## zinc-blende GaP (space group F-43m)
DFT (PBEsol) results
density: 4.161 g/cm³
mean distance to the nearest neighbour: 2.354 Å
lattice constant a: 5.437 Å
mean distance from the P site to its 4 nearest neighbours: 2.354 Å
experiment: density 4.13 g/cm³ (cubic -43m), a = 5.45 Å (zincblende, table headed low temperature)

## NiIn$_2$ (space group I4/mcm, No. 140)
DFT (PBEsol) results
density of states within about 0.4 eV of the Fermi level: 0.488 states/eV per atom

## TiNbMoC$_2$ (space group R3m, No. 160)
DFT (r2SCAN) results
lowest optical phonon at the zone centre (negative if imaginary): 146.0 cm⁻¹

## TiWFe2B2 (space group P-62m), no spin
DFT (r2SCAN) results
volume: 10 Å³/atom

## Ba3Nb16O23 (space group Cmmm)
r2SCAN, from the optical spectrum results
plasma energy of the free electrons: 2.09 eV

## AlB2-type MgB$_2$ (space group P6/mmm, No. 191), at a pressure of 5 GPa
DFT (PBEsol) results
remark: without LO-TO splitting
highest zone-center phonon frequency: 706 cm-1

## SrB$_2$O$_4$ (space group C2/c, No. 15)
r2SCAN+rVV10 results
shear modulus: 38.3 GPa
Young's modulus: 98.8 GPa

## CrPb$_2$ (space group P6$_2$22, No. 180)
DFT (PBE) results
density of states within about 0.2 eV of the Fermi level: 0.581 states/eV per atom
spin polarisation near the Fermi level: -0.90 %
largest spin moment on one atom: 4.012 μB